{"compound": "anti-Ruddlesden–Popper Bi₂Ca₄O", "method": "r2SCAN and r2SCAN+rVV10", "ε∞": 8.70, "ε_ionic": 16.5, "refractive index": 2.95, "linear birefringence": 0.131, "R (below Eg)": 0.244, "electronic polarizability αe [Å³ per formula unit]": 31.4}
{"compound": "Ag₆S₂F", "space_group": "C2/m", "method": "r²SCAN", "formation energy [eV per atom]": -0.30}
{"compound": "Mn₄Cu₃CeO₁₂", "space_group": "Im3̄", "method": "r2SCAN+U", "spectral reflectance R(λ) at 450 nm [%]": 27, "spectral reflectance R(λ) at 550 nm [%]": 25, "spectral reflectance R(λ) at 633 nm [%]": 23, "spectral reflectance R(λ) at 650 nm [%]": 23}
{"compound": "RuFe", "space_group": "P4/mmm", "method": "r²SCAN", "average interband contribution to Im(ε) in the 800–2500 nm range": 58}
{"compound": "Cd2Ge2AsP3", "space_group": "C2", "system": "at 300 K", "method": "r²SCAN", "κL along a [W/m·K]": 10, "lattice contribution to the b-axis thermal conductivity [W/m·K]": 9.8, "lattice thermal conductivity along [001] [W/m·K]": 11}
{"compound": "CsGaS3", "space_group": "P21/c", "method": "r2SCAN+rVV10 shifted to the HSE06 gap", "n∞": 2.04, "ε∞": 4.17, "RI at 589 nm": 2.11, "Δn (long-wavelength limit)": 0.172, "optical anisotropy Δn (589 nm)": 0.191, "Abbe number (νd)": 23}
{"compound": "Fm-3m Rb2TeCl6(110) on R-3m CdCN2(01-12)", "method": "r2SCAN+rVV10", "interfacial work of separation [J/m2]": 0.282, "shortest distance across the interface [Å]": 2.72, "potential step due to the interface dipole [eV]": -0.261}
{"compound": "junction between Si₁₋ₓGeₓ (x = 0.6875) and Si (substrate: Si₀.₃₁₂₅Ge₀.₆₈₇₅(001))", "method": "HSE06 + SOC", "conduction-band edge of Si above that of Si₀.₃₁₂₅Ge₀.₆₈₇₅ [eV]": -0.621, "valence-band edge of Si₀.₃₁₂₅Ge₀.₆₈₇₅ above that of Si [eV]": 0.359, "computed energy gap of Si₀.₃₁₂₅Ge₀.₆₈₇₅ [eV]": 0.931, "computed energy gap of Si [eV]": 0.669}